Crystal; Symmetry; Functional; Result
Ni2Pt; I41/amd; r²SCAN; "unsigned on-site spin magnetic moment (Ni, w/ SOC) 0.94 μ_B; unsigned on-site spin magnetic moment (Pt, w/ SOC) 0.35 μ_B; net spin magnetic moment including spin–orbit interaction 2.09 μB per formula unit"
IrPtO4; Cmmm, orthorhombic; r²SCAN; unsigned on-site spin magnetic moment (Ir, w/ SOC) 0.31 μ_B
AuRhF6; R-3; r²SCAN; "unsigned on-site spin magnetic moment (Au, w/ SOC) 0.80 μ_B; unsigned on-site spin magnetic moment (Rh, w/ SOC) 0.31 μ_B; net spin magnetic moment including spin–orbit interaction 1.93 μB per formula unit"
OsAlLi4O6; C2, monoclinic; r²SCAN; unsigned on-site spin magnetic moment (Os, w/ SOC) 1.34 μ_B
Ba2CoIr; R3m; r2SCAN+rVV10; "unsigned on-site spin magnetic moment (Co, w/ SOC) 1.73 μ_B; unsigned on-site spin magnetic moment (Ir, w/ SOC) 0.40 μ_B; net spin magnetic moment including spin–orbit interaction 2.36 μB per formula unit"
Pd14RhSb; Amm2, orthorhombic; r²SCAN; "unsigned on-site spin magnetic moment (Rh, w/ SOC) 0.80 μ_B; net spin magnetic moment including spin–orbit interaction 3.80 μB per formula unit"
Au2Pd4Mn; P1, triclinic; r²SCAN; unsigned on-site spin magnetic moment (Mn, w/ SOC) 4.24 μ_B
SrCo4Sb12; Im-3; r²SCAN; "unsigned on-site spin magnetic moment (Co, w/ SOC) 0.58 μ_B; net spin magnetic moment including spin–orbit interaction 1.99 μB per formula unit"
MnFr3H6; Fm-3m, cubic; r²SCAN; "unsigned on-site spin magnetic moment (Mn, w/ SOC) 3.00 μ_B; net spin magnetic moment including spin–orbit interaction 3.99 μB per formula unit"
Pt6Ni5P; Immm, orthorhombic; r²SCAN; "unsigned on-site spin magnetic moment (Pt, w/ SOC) 0.21 μ_B; net spin magnetic moment including spin–orbit interaction 5.50 μB per formula unit"
Hf3Zr3CoAl2; P-62m; r²SCAN; "unsigned on-site spin magnetic moment (Co, w/ SOC) 0.12 μ_B; net spin magnetic moment including spin–orbit interaction 0.57 μB per formula unit"
Sn3IrCo2Sc3; P-62m, hexagonal; r²SCAN; unsigned on-site spin magnetic moment (Co, w/ SOC) 1.39 μ_B
NpOI; P4/nmm; r2SCAN+rVV10; unsigned on-site spin magnetic moment (Np, w/ SOC) 3.20 μ_B
UHSI; R3m; r2SCAN+rVV10; "unsigned on-site spin magnetic moment (U, w/ SOC) 1.56 μ_B; net spin magnetic moment including spin–orbit interaction 1.90 μB per formula unit"
Sn3Ni12Mn; P4/mmm, tetragonal; r²SCAN; "unsigned on-site spin magnetic moment (Mn, w/ SOC) 3.60 μ_B; net spin magnetic moment including spin–orbit interaction 6.76 μB per formula unit"
AgTeO4; Pca21, orthorhombic; r²SCAN; unsigned on-site spin magnetic moment (Ag, w/ SOC) 0.37 μ_B
MnRb4SbCl12; P4/mmm, tetragonal; r2SCAN+U+rVV10; unsigned on-site spin magnetic moment (Mn, w/ SOC) 3.76 μ_B
Tl2GaPuBr6; P21/c; r2SCAN+U; "unsigned on-site spin magnetic moment (Pu, w/ SOC) 4.64 μ_B; net spin magnetic moment including spin–orbit interaction 4.85 μB per formula unit"
CrHfB4; Cmmm, orthorhombic; r²SCAN; unsigned on-site spin magnetic moment (Cr, w/ SOC) 1.19 μ_B
InPtNiSc; F-43m, cubic; r²SCAN; unsigned on-site spin magnetic moment (Ni, w/ SOC) 0.29 μ_B
AuPd3Co; Cm, monoclinic; r²SCAN; "unsigned on-site spin magnetic moment (Co, w/ SOC) 2.30 μ_B; net spin magnetic moment including spin–orbit interaction 2.75 μB per formula unit"
AgAuBr2F3; P-1; r²SCAN; unsigned on-site spin magnetic moment (Ag, w/ SOC) 0.21 μ_B
PtFeCa2O6; P21/c, monoclinic; r2SCAN+U; "unsigned on-site spin magnetic moment (Fe, w/ SOC) 3.90 μ_B; unsigned on-site spin magnetic moment (Pt, w/ SOC) 0.02 μ_B"
NpBi2Rb3Te6; C2/m, monoclinic; r2SCAN+rVV10; unsigned on-site spin magnetic moment (Np, w/ SOC) 3.71 μ_B
PuScLiCl6; P-31c, trigonal; r2SCAN+rVV10; "unsigned on-site spin magnetic moment (Sc, w/ SOC) 0.26 μ_B; unsigned on-site spin magnetic moment (Pu, w/ SOC) 5.08 μ_B; net spin magnetic moment including spin–orbit interaction 5.86 μB per formula unit"
Np3BiK4S8; R-3m, rhombohedral; r2SCAN+rVV10; "unsigned on-site spin magnetic moment (Np, w/ SOC) 3.52 μ_B; net spin magnetic moment including spin–orbit interaction 11.61 μB per formula unit"
WCe6O12; R-3, rhombohedral; r2SCAN+U; "unsigned on-site spin magnetic moment (Ce, w/ SOC) 0.78 μ_B; unsigned on-site spin magnetic moment (W, w/ SOC) 0.43 μ_B; net spin magnetic moment including spin–orbit interaction 5.87 μB per formula unit"
Ba3Fe2NpO9; P-3m1; r2SCAN+U; "unsigned on-site spin magnetic moment (Fe, w/ SOC) 3.87 μ_B; unsigned on-site spin magnetic moment (Np, w/ SOC) 1.08 μ_B"
PaFr2Cl6; P-3m1, trigonal; r2SCAN+rVV10; "unsigned on-site spin magnetic moment (Pa, w/ SOC) 0.85 μ_B; net spin magnetic moment including spin–orbit interaction 0.94 μB per formula unit"
NpPbK2S4; P2/m, monoclinic; r2SCAN+rVV10; unsigned on-site spin magnetic moment (Np, w/ SOC) 2.80 μ_B
VU3Tl3S8; R-3m, rhombohedral; r2SCAN+rVV10; "unsigned on-site spin magnetic moment (U, w/ SOC) 2.02 μ_B; unsigned on-site spin magnetic moment (V, w/ SOC) 2.31 μ_B; net spin magnetic moment including spin–orbit interaction 9.63 μB per formula unit"
Pt2PdCo; P4/mmm, tetragonal; r²SCAN; "unsigned on-site spin magnetic moment (Co, w/ SOC) 2.24 μ_B; unsigned on-site spin magnetic moment (Pd, w/ SOC) 0.21 μ_B; unsigned on-site spin magnetic moment (Pt, w/ SOC) 0.35 μ_B; net spin magnetic moment including spin–orbit interaction 2.99 μB per formula unit"